{"formula": "1T-PtSe2", "sg": "P-3m1", "case": "+1% uniaxial deformation along [11-20]", "xc": "MS1", "average DOS within approximately ±0.2 eV of the Fermi level [states/eV per atom]": 0.145}
{"formula": "Tl3Pt2", "sg": "P-3m1", "xc": "r2SCAN+SOC", "average DOS within approximately ±0.2 eV of the Fermi level [states/eV per atom]": 0.243}
{"formula": "PdV2 (100) surface", "sg": "P4/nmm", "case": "4.4 Å thick film", "xc": "r2SCAN+D3(BJ)", "average DOS within approximately ±0.2 eV of the Fermi level [states/eV per atom]": 0.885}
{"formula": "SnMg3S4", "sg": "P4/mmm", "case": "[100]–[001] shear strain: +1.8%", "xc": "r2SCAN+SOC", "average DOS within approximately ±0.2 eV of the Fermi level [states/eV per atom]": 0.018, "E_strain [meV/atom]": 0.759, "shear stress [GPa]": 0.688}
{"formula": "SnNiCo2", "sg": "P4/mmm", "xc": "optB86b-vdW", "average DOS within approximately ±0.2 eV of the Fermi level [states/eV per atom]": 1.348, "Fermi-surface average of v_F [10⁵ m/s]": 1.493, "spin polarization around the Fermi energy [%]": -76.69, "maximum atom-resolved spin moment [Bohr magnetons]": 1.007}
{"formula": "Ru2MoNb3", "sg": "P4/mmm", "case": "(001) biaxial strain, ε = -1%", "xc": "r2SCAN", "average DOS within approximately ±0.2 eV of the Fermi level [states/eV per atom]": 0.712, "E_strain [meV/atom]": 4.475, "⟨σ_∥⟩ (tension positive) [GPa]": -4.269}
{"formula": "ZrPd2Cu", "sg": "I4/mmm", "case": "-4.5% biaxial strain in the (110) plane, other dimensions held", "xc": "PBEsol", "average DOS within approximately ±0.2 eV of the Fermi level [states/eV per atom]": 0.356, "Fermi-surface average of v_F [10⁵ m/s]": 5.498, "E_strain [meV/atom]": 95.20, "⟨σ_∥⟩ (tension positive) [GPa]": -24.84}
{"formula": "Al4BN4As", "sg": "R3m", "xc": "PBEsol", "average DOS within approximately ±0.2 eV of the Fermi level [states/eV per atom]": 0.102}
{"formula": "CsCl-type RuSi", "sg": "Pm-3m", "xc": "GW (G0W0@PBEsol)", "remark": "doubtful: the k-mesh, or the interpolation on it, may be too coarse", "average DOS within approximately ±0.2 eV of the Fermi level [states/eV per atom]": 0.083}
{"formula": "VZr4CN4 (110) surface", "sg": "I4mm", "case": "9.0 Å thick film", "xc": "HSE06", "average DOS within approximately ±0.2 eV of the Fermi level [states/eV per atom]": 0.168, "spin polarization around the Fermi energy [%]": 8.23, "maximum atom-resolved spin moment [Bohr magnetons]": 1.880}
{"formula": "LaIn2", "sg": "Fd-3m", "xc": "r2SCAN+SOC", "average DOS within approximately ±0.2 eV of the Fermi level [states/eV per atom]": 0.574}
{"formula": "Sn2Ba3Ge2", "sg": "Immm", "xc": "PBEsol", "average DOS within approximately ±0.2 eV of the Fermi level [states/eV per atom]": 0.572}
{"formula": "Zn2PtZr (110) surface", "sg": "F-43m", "case": "4.5 Å thick film", "xc": "HSE06", "average DOS within approximately ±0.2 eV of the Fermi level [states/eV per atom]": 0.522}
{"formula": "HfPdAl2", "sg": "P4/mmm", "case": "on the lattice of HfPdGa2", "xc": "r2SCAN", "average DOS within approximately ±0.2 eV of the Fermi level [states/eV per atom]": 0.379, "Fermi-surface average of v_F [10⁵ m/s]": 6.664, "direction-averaged Drude plasma frequency [eV]": 5.412, "Drude ħω_p (ab-plane component) [eV]": 5.503, "free-carrier plasma energy in the c direction [eV]": 5.226, "(ρλ)_avg over directions [10⁻¹⁶ Ω m²]": 12.06}
{"formula": "AlWTaTi", "sg": "F-43m", "xc": "PBEsol", "remark": "doubtful: the average over energy may be far from the value at the Fermi level itself, and can even change the other way", "average DOS within approximately ±0.2 eV of the Fermi level [states/eV per atom]": 0.357}
{"formula": "Rh4TiIn3", "sg": "P4/mmm", "xc": "LDA", "average DOS within approximately ±0.2 eV of the Fermi level [states/eV per atom]": 0.483}
{"formula": "SnZr2", "sg": "P4/nmm", "case": "lattice parameters set to Zr2Ge values", "xc": "r2SCAN", "average DOS within approximately ±0.2 eV of the Fermi level [states/eV per atom]": 0.597, "arithmetic mean of the Voigt and Reuss shear moduli [GPa]": 43.39, "aggregate Young's modulus Y (VRH) [GPa]": 120.1, "C11 [GPa]": 186.9, "C12 [GPa]": 173.0, "C13 [GPa]": 131.6}
{"formula": "La2PAs (11-20) surface", "sg": "R-3m", "case": "6.4 Å thick film", "xc": "r2SCAN", "average DOS within approximately ±0.2 eV of the Fermi level [states/eV per atom]": 0.499}
{"formula": "Au2Zn3", "sg": "P-3m1", "xc": "WC", "average DOS within approximately ±0.2 eV of the Fermi level [states/eV per atom]": 0.310}
{"formula": "Ga5HfTi2", "sg": "I4mm", "case": "lattice parameters set to Sc2HfGa5 values", "xc": "PBEsol", "average DOS within approximately ±0.2 eV of the Fermi level [states/eV per atom]": 0.602}
{"formula": "Zn4SeTe3", "sg": "R-3m", "xc": "PBEsol", "average DOS within approximately ±0.2 eV of the Fermi level [states/eV per atom]": 0.431}
{"formula": "Zn4NiY", "sg": "P-6m2", "xc": "HSE06", "average DOS within approximately ±0.2 eV of the Fermi level [states/eV per atom]": 0.377}
{"formula": "ReUB3", "sg": "P6_3/mmc", "case": "+0.8% uniaxial deformation along [11-20]", "xc": "optB86b-vdW", "average DOS within approximately ±0.2 eV of the Fermi level [states/eV per atom]": 0.742, "E_strain [meV/atom]": 1.154, "uniaxial tensile stress (negative in compression) [GPa]": 4.023}
{"formula": "delafossite CoPdO2", "sg": "R-3m", "case": "+1.5% uniaxial deformation along [1-100]", "xc": "PBEsol", "average DOS within approximately ±0.2 eV of the Fermi level [states/eV per atom]": 0.165, "Fermi-surface average of v_F [10⁵ m/s]": 5.206, "E_strain [meV/atom]": 1.785, "uniaxial tensile stress (negative in compression) [GPa]": 3.788}